Calculated properties

- ScAsO3 [Pnma, No. 62], (001) slab: r²SCAN surface energy per unit area 0.28 J/m²
- ordered Ta0.8Nb0.2Mo [P4/mmm, No. 123], (110) slab, 9.0 Å slab: MACE-MPA-0 (machine-learned potential) surface energy per unit area 2.71 J/m²
- K2NaNiF6 [I4/mmm, No. 139], (110) slab, terminated by half a layer of K, with F beneath: r2SCAN+U surface energy per unit area 0.55 J/m²
- BaCoP2O7 [P-1, No. 2], (001) slab, BaO-terminated, with PO2 beneath: r2SCAN+U surface energy per unit area 0.71 J/m²
- YMgCo2Ni2 [Imm2, No. 44], (211) slab: r²SCAN surface energy per unit area 1.73 J/m²
- WMn2B4 [Immm, No. 71], (112) slab, B-terminated, with MnB beneath: r²SCAN surface energy per unit area 1.89 J/m²
- Fe2SiS4 [P-42m, No. 111], (100) slab: r²SCAN (remark: may be polar) surface energy per unit area 0.63 J/m²
- La2PtCuGe4 [Amm2, No. 38], (010) slab, 8.7 Å slab: PET-MAD-S 1.6 (machine-learned potential) surface energy per unit area 1.08 J/m²
- LaPd2Al2 [P4/nmm, No. 129], (102) slab: r²SCAN surface energy per unit area 1.32 J/m²
- Ga(NO2)(NO3)4 [C2, No. 5], (11-2) slab: r2SCAN+rVV10 (remark: may be polar) surface energy per unit area 0.25 J/m²
- K2Na2ZnAs2 [R-3m, No. 166], (11-20) slab: r2SCAN+rVV10 surface energy per unit area 0.40 J/m²
- BeZnTe2 [Cm, No. 8], (010) slab, 10.3 Å slab: SCAN+rVV10 (remark: doubtful: it includes the strain energy of another functional's geometry) surface energy per unit area 0.47 J/m²
- H-type La2Si2O7 [P-1], (010) surface, ending in O over SiO: r²SCAN surface energy per unit area 0.86 J/m²
- Co3ZnGa2 [P4/mmm, No. 123], (001) slab, terminated by half a layer of Zn, with Co beneath: r²SCAN surface energy per unit area 2.06 J/m²
- ordered Ta0.5Nb0.5Mn2Sn [P4/mmm, No. 123], (001) slab: r²SCAN surface energy per unit area 1.48 J/m²
- BaIrAl9 [P63/mmc, No. 194], (10-10) slab, terminated by half a layer of Ba, with Al beneath: r²SCAN surface energy per unit area 0.96 J/m²
- L12 Pt3Sn [Pm-3m, No. 221], (110) slab, terminated by half a layer of Pt, with PtSn beneath: r²SCAN surface energy per unit area 1.65 J/m²
- NaCl-type SrO, (100) slab: r2SCAN+rVV10 surface energy per unit area 0.76 J/m²
- PuS [R-3m], (10-11) surface, ending in half a plane of Pu over S: r²SCAN surface energy per unit area 1.53 J/m²
- Pd4GeSb [Pnma], (110) surface: r²SCAN surface energy per unit area 1.03 J/m²
- ScMgAl2 [P4/mmm, No. 123], (211) slab: r²SCAN surface energy per unit area 1.43 J/m²
- Na2HgTe [Fm-3m, No. 225], (331) slab: r2SCAN+rVV10 surface energy per unit area 0.36 J/m²
- KAu4Ga6 [I4/mmm, No. 139], (001) slab: r²SCAN surface energy per unit area 0.51 J/m²
- VB3 [C2/m, No. 12], (001) slab: r²SCAN surface energy per unit area 2.87 J/m²
- LaRh2B2C [I4/mmm, No. 139], (112) slab, B-terminated, with LaRh2C beneath: r²SCAN surface energy per unit area 1.55 J/m²
- Ti6TaRh5 [P4/mmm, No. 123], (110) slab: r²SCAN surface energy per unit area 1.90 J/m²
- chalcopyrite-type ZnSnP2, (100) slab: r2SCAN+rVV10 surface energy per unit area 0.97 J/m²
- SrMo4Re2Se8 [P-1], (011) surface: r²SCAN surface energy per unit area 0.46 J/m²
- SeO2 [P212121], (201) surface: r2SCAN+rVV10 surface energy per unit area 0.30 J/m²
- IrPt3Si2 [P-62m, No. 189], (10-12) slab: r²SCAN (remark: perhaps lowered by a distortion) surface energy per unit area 1.63 J/m²
- CuNbO3 [C2/m, No. 12], (110) slab, O-terminated, with O and NbO beneath: r²SCAN surface energy per unit area 0.60 J/m²
- Ni2Cu [I41/amd, No. 141], (001) slab, 10.5 Å slab: HISS (remark: doubtful: it includes the strain energy of another functional's geometry) surface energy per unit area -0.13 J/m²